Q: What does r2SCAN+rVV10 give for monoclinic Br2 H6 N2 Sr1 in C2/m, monoclinic?
A: The energy above hull is 0.0 meV/atom, the cohesive energy is 3.54 eV/atom and the density is 2.53 g/cm³.

Q: What does r2SCAN+rVV10 give for monoclinic C13H18O2S5 in C2/c, monoclinic?
A: The energy above hull is 139 meV/atom, the cohesive energy is 4.45 eV/atom and the density is 1.50 g/cm³.

Task: estimate the r2SCAN+rVV10 result for Tl2BiInI6 in R3.
Answer: energy above hull 63 meV/atom, cohesive energy 2.42 eV/atom, density 5.51 g/cm³ and formation energy with spin-orbit coupling -0.486 eV/atom

Task: estimate the r2SCAN+rVV10 result for trigonal Br6 K1 Pb1 Rh1 in P-31c, trigonal.
Answer: energy above hull 77 meV/atom, cohesive energy 3.06 eV/atom, density 4.66 g/cm³ and formation energy with spin-orbit coupling -0.943 eV/atom

Q: What does DFT-r2SCAN give for trigonal Dy1 Li3 P2 in P-3m1, trigonal (remark: 4f levels left out)?
A: The energy above hull is 0.0 meV/atom and the density is 4.24 g/cm³.

Task: estimate the r2SCAN+rVV10 result for CsAgCu2S2 in C2/m.
Answer: energy above hull 42 meV/atom, cohesive energy 3.62 eV/atom and density 4.38 g/cm³

Task: estimate the r2SCAN+U result for monoclinic Ba1 Co1 F6 Li1 in P2_1/c, monoclinic.
Answer: energy above hull 2 meV/atom and density 4.46 g/cm³

Q: What does DFT-r2SCAN give for monoclinic O1 S2 Tb2 in P2_1/c, monoclinic (remark: 4f levels left out)?
A: The energy above hull is 6 meV/atom and the density is 6.77 g/cm³.